First-principles data

- PuGa (Pm-3m, #221): PET-OMat-S (machine-learned potential) unit cell volume 45.32 Å³, number of formula units Z 1
- Ta$_{2}$NbCN$_{2}$ (Pm, #6): r2SCAN unit cell volume 70.22 Å³, number of formula units Z 1
- Al$_{3}$P$_{2}$As (P3m1, #156): LDA cell volume (Z = 1) 125.4 Å³, volume per atom 20.91 Å³
- Fe3(SO4)4·14H2O (P-1): r2SCAN+rVV10 volume of the unit cell 580.4 Å³, number of atoms in the cell 65
- HfTiMoN$_{3}$ (P3m1, #156): PW91 conventional cell volume 63.06 Å³, number of atoms in the cell 6
- Rh$_{10}$TiGe$_{5}$ (Pm, #6): r2SCAN cell volume V (Z = 1) 224.8 Å³
- RbBa$_{2}$Ta$_{3}$O$_{10}$ (P4/mmm, #123): r2SCAN+rVV10 unit cell volume 242.6 Å³, number of formula units Z 1
- BaAg$_{2}$F$_{8}$ (I422, #97): SevenNet-l3i5 (machine-learned potential) unit-cell volume (22 atoms) 417.7 Å³
- Hf$_{2}$TaSn (Ama2, #40): mBEEF unit-cell volume 317.2 Å³, number of atoms in the cell 16, volume per atom 19.83 Å³
- Pb$_{2}$ZrTiO$_{6}$ (lead zirconate titanate 50/50) (Amm2, #38): PBEsol unit-cell volume 269.5 Å³, number of atoms in the cell 20
- (NH$_{4}$)$_{2}$SiF$_{6}$ (ammonium fluosilicate) (Fm-3m, #225): rev-vdW-DF2 unit cell volume (Z = 4) 650.1 Å³
- Ti$_{3}$Ru$_{4}$Ni$_{2}$Al$_{3}$ (P3m1, #156): PBEsol unit-cell volume (12 atoms) 158.9 Å³
- InSnSb (P3m1): PBEsol cell volume V 84.72 Å³, number of atoms in the cell 3
- Ni$_{2}$FeSe$_{6}$ (C2/m, #12): r2SCAN+rVV10 volume of the unit cell 333.5 Å³, number of formula units Z 2
- Na$_{2}$UO$_{4}$ (sodium monouranate) (I4/mmm, #139): CHGNet 0.3.0 (machine-learned potential) cell volume V (Z = 2) 223.1 Å³
- Co$_{4}$Ni$_{4}$Pd (Cmcm, #63): r2SCAN cell volume (Z = 4) 401.0 Å³
- Ti$_{3}$MoSi$_{2}$ (Fmm2, #42): PBEsol volume of the unit cell 354.6 Å³, number of formula units Z 4
- SrGa$_{3}$Ge (I4mm, #107): PBEsol conventional cell volume 211.0 Å³, number of atoms in the cell 10
- Sn2GePb (P-4m2): PBE cell volume V 139.2 Å³, number of formula units Z 1, volume per atom 34.79 Å³
- ZnSn2O5 (Cmcm): SevenNet-l3i5 (machine-learned potential) unit-cell volume 437.3 Å³, number of formula units Z 4
- AlMo$_{3}$O$_{6}$ (R-3, #148): r2SCAN+U unit cell volume (hexagonal axes) 663.0 Å³, number of formula units Z 6
- HfRuPtSi2 (I-4m2): revPBE unit cell volume (Z = 2) 158.7 Å³, volume per atom 15.87 Å³
- In$_{3}$Al$_{4}$P$_{7}$ (R3m, #160): PBEsol unit cell volume (hexagonal axes) 943.4 Å³, number of atoms in the cell 42
- Y2Lu2S3O4 (Amm2): MACE-MPA-0 (machine-learned potential) cell volume V 368.4 Å³, number of formula units Z 2